| Crystal | Space group | System | Method | Remark | Result |
|---|---|---|---|---|---|
| hexagonal B₂V | - | - | r2SCAN | - | visible transmittance T_vis at a film thickness of 10 nm 31 %; width of the hyperbolic region 0.00 eV; average interband ε₂ between 800 and 2500 nm 36 |
| O₁₂P₄Sn | Pbcn | - | r2SCAN shifted to the HSE06 gap | - | long-wavelength limit of the optical refractive index n_∞ 1.56; clamped-ion dielectric permittivity ε(∞) 2.44; 589 nm refractive index 1.57; optical birefringence (λ → ∞) 0.026; birefringence Δn at 589 nm 0.027; Abbe number V_d 70 |
| GeO₃Sr | P2₁2₁2₁ | - | r2SCAN | without LO-TO splitting | highest optical phonon frequency at Γ 813 cm⁻¹ |
| I₄Rb₂Se | I4/mmm | - | r2SCAN+rVV10 | - | electric field gradient V_zz at I 58.3 ×10²¹ V/m²; I-site field-gradient asymmetry parameter 0.03; magnitude of e²qQ/h at the I site 970 MHz; highest I NQR frequency 291 MHz |
| Lu4CON2 | R-3m | - | r2SCAN | - | ΔH_f -2.0 eV/atom |
| Cu₂Pd₇ | C2/m | - | r2SCAN | - | ΔH_f 0.0 eV/atom |
| Mn₃P | Cmcm | -2.4% uniaxial strain parallel to [010] | MACE-MPA-0 (machine-learned potential) | - | energy relative to the unstrained structure 4.938 meV atom⁻¹; uniaxial stress (+ tensile, − compressive) -5.655 GPa |
| O₈Si₂Sr₃V | P-3m1 | neutral Si monovacancy (v_{Si}), 42-atom host supercell | HSE12s | doubtful | calculated largest gap near E_F 2.513 eV |
| GaRhS | Pmn2₁ | -1% uniaxial strain parallel to [010] | PBEsol | without LO-TO splitting | highest optical phonon frequency at Γ 412 cm⁻¹ |
| SiTiZn₂ | P4/mmm | (001)-plane biaxial strain: -1% | HSE06 | - | cell volume per atom 14 Å³ per atom |
| BeSeTe₂Zn₂ | P3m1 | - | r2SCAN | - | ΔH_f -0.6 eV/atom |
| Np₂Rb₃S₆Y | C2/m | - | r2SCAN+rVV10 | - | electron mass parallel to the b-axis 0.35 m₀; electron effective mass along a 0.35 m₀; electron effective mass perpendicular to the ab plane 0.72 m₀ |